We ran r²SCAN on NiRh2Cu6 (space group P-1) and found that its EFG V_zz (Ni) is 4.03 ×10²¹ V/m², its (V_xx − V_yy)/V_zz at the Ni site is 0.29, its size of the Ni NMR quadrupolar coupling C_Q is 15.8 MHz, its highest-frequency Ni NQR line is 8.00 MHz, its EFG V_zz (Rh) is 5.29 ×10²¹ V/m² and its (V_xx − V_yy)/V_zz at the Rh site is 0.78. When Co4PtAl5 (space group P4/mmm) is calculated with SG4, the V/N is 12 Å³/atom. We ran r²SCAN on tetragonal As4 Cu1 Ir3 Sr2 (space group P-4m2, #115) and found that its PDOS(E_F) of strontium 4d orbitals per eV per atom of Sr is 0.32, its PDOS(E_F) of iridium 5d orbitals per eV per atom of Ir is 0.77, its PDOS(E_F) of copper 3d orbitals per eV per atom of Cu is 0.22, its PDOS(E_F) of arsenic 4s orbitals per eV per atom of As is 0.040 and its PDOS(E_F) of arsenic 4p orbitals per eV per atom of As is 0.39. We ran r²SCAN on Li3Mn2PuSe6 (space group C2/m) and found that its magnetization is 0.61 T and its spin polarization at the Fermi level is 100 %. We ran HSE06 on a learned potential's paths on Ca_i migration in Ca1 O1 (ion charge: 2, path: the easiest) and found that its migration energy is 0.83 eV. When triclinic NaClO4·2H2O (space group P-1, #2) is calculated with r²SCAN+rVV10, the depth of the monolayer conduction band minimum below the vacuum level is 1.67 eV, the layer thickness d (between outermost atomic centres) is 5.55 Å, the bulk interlayer spacing is 6.63 Å and the nearest atom-pair distance across the interlayer gap is 1.87 Å. We ran r²SCAN with spin–orbit coupling on tetragonal Au2 Fe1 Ni1 (space group P4mm, #99) and found that its m_orb(Ni) for M ∥ c is 0.053 μ_B and its Ni orbital magnetic moment (spin quantization axis along a) is 0.046 μ_B. When tetragonal Hf1 N1 Ti1 (space group P4/nmm, #129) is calculated with BEEF-vdW, the min. optical phonon freq. at Γ (imag. as negative) is 124.2 cm^-1.